{"compound": "W5Y", "space_group": "P2/m, monoclinic", "method": "PBEsol", "unit cell volume (6 atoms) [Å³]": 101.2}
{"compound": "BiOF", "space_group": "Pbcm", "method": "r²SCAN", "conventional cell volume [Å³]": 176.9, "number of atoms in the cell": 12}
{"compound": "YRh5P2", "space_group": "Immm", "method": "r²SCAN", "conventional cell volume (16 atoms) [Å³]": 242.7, "volume per atom [Å³]": 15.17}
{"compound": "Al3YSi2O10", "space_group": "Pnn2, orthorhombic", "method": "SevenNet-l3i5 (machine-learned potential)", "cell volume [Å³]": 398.5, "number of formula units Z": 2}
{"compound": "Si2S3O", "space_group": "C2, monoclinic", "method": "r²SCAN", "unit cell volume (12 atoms) [Å³]": 246.8}
{"compound": "LaYAuZn", "space_group": "F-43m", "method": "AM05", "unit cell volume [Å³]": 377.5, "number of atoms in the cell": 16}
{"compound": "Li2B", "space_group": "P-3m1, trigonal", "method": "r²SCAN", "volume of the unit cell [Å³]": 87.48, "number of formula units Z": 2}
{"compound": "AgCsO", "space_group": "I4/mmm, tetragonal", "method": "PBEsol", "unit cell volume [Å³]": 630.9, "number of atoms in the cell": 24}
{"compound": "YLaAgCu", "space_group": "F-43m", "method": "PET-OMat-S (machine-learned potential)", "cell volume V (Z = 4) [Å³]": 393.2}
{"compound": "PuNiCuO6", "space_group": "P4_2nm, tetragonal", "method": "r²SCAN+U", "conventional cell volume [Å³]": 199.4, "number of atoms in the cell": 18, "volume per atom [Å³]": 11.08}
{"compound": "V2CuO6", "space_group": "P-1, triclinic", "method": "r²SCAN+U", "unit-cell volume [Å³]": 109.5, "number of atoms in the cell": 9}
{"compound": "Al4PAs3", "space_group": "Amm2, orthorhombic", "method": "SevenNet-0 (machine-learned potential)", "volume of the unit cell [Å³]": 364.6, "number of formula units Z": 2, "volume per atom [Å³]": 22.79}
{"compound": "BiSc2SbSe4Te2", "space_group": "Cm, monoclinic", "method": "PET-OMat-S+D3(BJ) (machine-learned potential)", "unit cell volume [Å³]": 529.0, "number of formula units Z": 2}
{"compound": "L10 PdFe", "space_group": "P4/mmm, tetragonal", "method": "PBEsol", "unit-cell volume [Å³]": 26.36, "number of formula units Z": 1, "volume per atom [Å³]": 13.18}
{"compound": "Sn2Ge13Si", "space_group": "P3m1", "method": "r²SCAN", "volume of the conventional unit cell (16 atoms) [Å³]": 385.7}
{"compound": "Al7MgSr2", "space_group": "P-4m2, tetragonal", "method": "LDA", "unit cell volume (10 atoms) [Å³]": 217.1, "volume per atom [Å³]": 21.71}
{"compound": "Cu7Ag2", "space_group": "Immm, orthorhombic", "method": "EAM (force field)", "volume of the unit cell [Å³]": 241.2, "number of formula units Z": 2}
{"compound": "GaInCu2Se4", "space_group": "I-4, tetragonal", "method": "PBE", "cell volume [Å³]": 395.9, "number of formula units Z": 2}
{"compound": "Al2Zn3Te6", "space_group": "C2, monoclinic", "method": "r²SCAN+rVV10", "unit-cell volume [Å³]": 651.4, "number of formula units Z": 2}
{"compound": "Zn3Pb4Se7", "space_group": "R3m, rhombohedral", "method": "PET-OMat-S (machine-learned potential)", "volume of the unit cell (hexagonal axes, 42 atoms) [Å³]": 1145}
{"compound": "AlInScN3", "space_group": "P3m1, trigonal", "method": "PET-MAD-S 1.6 (machine-learned potential)", "cell volume (6 atoms) [Å³]": 64.16}
{"compound": "ordered Ba0.5Ca0.5ZrO3", "space_group": "P4/mmm, tetragonal", "method": "PBEsol", "conventional cell volume [Å³]": 142.4, "number of atoms in the cell": 10, "volume per atom [Å³]": 14.24}
{"compound": "Zr2CO2", "space_group": "P-3m1, trigonal", "method": "r²SCAN", "conventional cell volume (Z = 1) [Å³]": 60.05, "volume per atom [Å³]": 12.01}
{"compound": "Nb3TaP3N", "space_group": "Cm, monoclinic", "method": "r²SCAN", "unit cell volume (Z = 2) [Å³]": 234.0}
{"compound": "In2Ga2BN5", "space_group": "Imm2, orthorhombic", "method": "PBEsol", "unit cell volume [Å³]": 231.0, "number of formula units Z": 2}
{"compound": "V3AlO9", "space_group": "C2/c, monoclinic", "method": "r²SCAN", "cell volume (Z = 4) [Å³]": 756.1, "volume per atom [Å³]": 14.54}
{"compound": "1T-SnSe2", "space_group": "P-3m1, trigonal", "method": "r²SCAN+D3(BJ)", "cell volume V (Z = 1) [Å³]": 78.87}
{"compound": "CsRbNa2Zr2O6", "space_group": "Amm2", "method": "HSE06", "unit cell volume [Å³]": 416.4, "number of atoms in the cell": 24, "volume per atom [Å³]": 17.35}
{"compound": "VMgLa2N", "space_group": "P4/mmm, tetragonal", "method": "r²SCAN", "unit cell volume [Å³]": 113.9, "number of formula units Z": 1, "volume per atom [Å³]": 22.79}
{"compound": "AlCuO2", "space_group": "I-42d, tetragonal", "method": "r²SCAN", "unit cell volume [Å³]": 174.7, "number of atoms in the cell": 16}
{"compound": "TiCrMn", "space_group": "Amm2", "method": "r²SCAN", "cell volume (Z = 8) [Å³]": 328.1}
{"compound": "AlZn2Y2", "space_group": "P4/mbm, tetragonal", "method": "r²SCAN", "unit cell volume (10 atoms) [Å³]": 216.4}